Computed values

Calculations on PbZnF6 (space group R-3) with GGA-PBE yield a net magnetic moment of 0.00 μB/formula unit.